{"formula": "CdZnSeTe", "sg": "#156", "case": "-1.5% isotropic strain within the (0001) plane", "xc": "Stillinger-Weber (force field)", "lowest optical phonon at the zone centre (negative if imaginary) [cm⁻¹]": 40.36}
{"formula": "ordered K2S0.5Te0.5", "sg": "#166", "xc": "PET-OMat-S (machine-learned potential)", "lowest optical phonon at the zone centre (negative if imaginary) [cm⁻¹]": 54.03, "mean lattice thermal conductivity at 300 K [W/(m K)]": 1.014, "lattice thermal conductivity across the c axis at 300 K [W/(m K)]": 0.989, "lattice thermal conductivity along the c axis at 300 K [W/(m K)]": 1.066, "mean lattice thermal conductivity at 300 K with a single isotope of each element [W/(m K)]": 1.018}
{"formula": "Cs2KCl3", "sg": "P-3m1", "xc": "GGA-PBEsol", "lowest optical phonon at the zone centre (negative if imaginary) [cm⁻¹]": 41.46, "mean electronic relative permittivity": 2.487, "long-wavelength refractive index (mean over directions)": 1.577, "birefringence (extraordinary less ordinary index)": 0.005}
{"formula": "Ca2LaBiO6", "sg": "#148", "xc": "r²SCAN", "lowest optical phonon at the zone centre (negative if imaginary) [cm⁻¹]": 125.9}
{"formula": "D03 Fe3Ge", "case": "+3% biaxial (110) strain at constant perpendicular cell length", "xc": "MACE-MPA-0 (machine-learned potential)", "lowest optical phonon at the zone centre (negative if imaginary) [cm⁻¹]": 163.0}
{"formula": "Zr4N3", "sg": "#166", "xc": "GGA-PBEsol", "lowest optical phonon at the zone centre (negative if imaginary) [cm⁻¹]": 65.24}
{"formula": "HfSSe", "sg": "P3m1", "case": "+2% biaxial strain in the (0001) plane", "xc": "rVV10", "lowest optical phonon at the zone centre (negative if imaginary) [cm⁻¹]": 14.64}
{"formula": "AlCoRhNi", "sg": "#47", "xc": "GGA-PBEsol", "lowest optical phonon at the zone centre (negative if imaginary) [cm⁻¹]": 152.1}
{"formula": "MgPtCuTl", "sg": "#216", "xc": "HSE06", "lowest optical phonon at the zone centre (negative if imaginary) [cm⁻¹]": 74.95}
{"formula": "Mg3Zn2HgS6", "sg": "#156", "xc": "HSE06", "lowest optical phonon at the zone centre (negative if imaginary) [cm⁻¹]": 29.07}
{"formula": "Zr4CN", "sg": "Cmmm", "case": "+2% biaxial strain in the (010) plane", "xc": "GGA-PBEsol", "lowest optical phonon at the zone centre (negative if imaginary) [cm⁻¹]": 64.46}
{"formula": "Y6WO12", "sg": "#148", "xc": "r²SCAN", "lowest optical phonon at the zone centre (negative if imaginary) [cm⁻¹]": 113.1}